Simulation summary

Tl2TiBr5Cl (space group I4mm) by r²SCAN+rVV10 → energy above the convex hull 5 meV atom⁻¹, cohesive energy 3.32 eV atom⁻¹, density ρ 5.67 g/cc, ΔHf (incl. SOC) -1.243 eV atom⁻¹
La2NiTiS5 (space group Cmc2_1) by r2SCAN → elastic stiffness C11 157 GPa, elastic stiffness C12 50.3 GPa, elastic stiffness C13 56.5 GPa, elastic stiffness C22 118 GPa, elastic stiffness C23 58.6 GPa, elastic stiffness C33 136 GPa
La2Au3Al4Si2 (space group Cmmm) by r2SCAN → absorption cross section per unit volume of a small sphere in water from 400 to 700 nm 17 μm²/μm³, absorption cross section per unit volume of a small sphere in water from 700 to 1350 nm 6.3 μm²/μm³
TbCdCr2O8 (space group I-4m2) by HSE06 (remark: 4f levels left out) → computed lowest direct bandgap 1.70 eV
TlPO3 (space group P-42_1c) by r2SCAN → oxygen 2p occupation number per atom 5.0, O 2p-band center vs. VBM (occupied states) -3.46 eV
perovskite SrHfS3 (space group Pnma) by r2SCAN → Vzz at the Sr nucleus -3.00 ×10²¹ V/m², electric field gradient asymmetry η at the strontium nucleus 0.06, modulus of the strontium nuclear quadrupole coupling e²Qq/h 22.1 MHz, highest zero-field quadrupole resonance frequency of the Sr nuclei 3.68 MHz, Vzz at the Hf nucleus 4.21 ×10²¹ V/m², electric field gradient asymmetry η at the hafnium nucleus 0.44
Bi2PdO4 (space group P4/ncc) by strained cells' levels (r²SCAN, without spin-orbit coupling) → valence-band deformation potential 2.6 eV
orthorhombic LaYO3 (space group Pnma), interstitial O by r²SCAN with HSE06 band edges (remark: further charges may be stable) → (-2/0) transition level above the valence band 2.18 eV, (-2/0) transition level below the conduction band 4.13 eV
FeSO4 (space group Pmn2_1), Va(O)^0 (site 2 of 3), supercell of 24 atoms by HSE06 (remark: not the ground state) → avg. 1NN radial relaxation around the defect (+ outward, − inward) -0.211 Å, maximum atomic displacement in the host lattice 0.359 Å
W2MnFe3 (space group R-3m) by r2SCAN → density of states at the Fermi energy 0.76 per eV per atom
defect chalcopyrite ZnGa2S4 by r2SCAN → Vzz at the Zn nucleus 0.91 ×10²¹ V/m², electric field gradient asymmetry η at the zinc nucleus 0.00, modulus of the zinc nuclear quadrupole coupling e²Qq/h 2.67 MHz, highest zero-field quadrupole resonance frequency of the Zn nuclei 0.802 MHz, Vzz at the S nucleus -9.99 ×10²¹ V/m², electric field gradient asymmetry η at the sulfur nucleus 0.50
HgCdTe2 (001) (P-4m2) [zincblende (100)] grown on CaO2 (001) (I4/mmm) by r²SCAN+rVV10 → work of interfacial separation 0.335 J m-2, closest atomic contact across the interface 2.69 Å, potential step due to the interface dipole 0.406 eV
Ti2TaNbC3 (space group Cm), superlattice, 1/1 stacking by PET-OMAD-S (machine-learned potential) → shear modulus (VRH average) 133.6 GPa, E_Hill 332.7 GPa, highest phonon frequency at q = 0 for the cell used in the calculation 693.6 cm^-1, VRH Poisson's ratio 0.245, longitudinal sound velocity vl (polycrystalline) 6.954 km/s, aggregate shear-wave velocity VS 4.042 km/s
BaMn3(P2O7)2 (space group P2_1/c) by r²SCAN+U → elastic stiffness C44 40.8 GPa, elastic stiffness C55 45.5 GPa, elastic stiffness C66 44.2 GPa, elastic stiffness C15 -3.5 GPa, elastic stiffness C25 12.6 GPa, elastic stiffness C35 3.4 GPa
ScAgCuZn (space group F-43m) by PET-MAD-S 1.6 (machine-learned potential) → average volume per atom 16.0 Å^3/atom
HfMoAl (space group Amm2) by r²SCAN, for the best-conducting or the mean polarisation (remark: above a zero of ε1 at 1.51 eV that is too damped to count) → lowest plasmon excitation energy (polarization-averaged or polarized along the best-conducting direction) 20.37 eV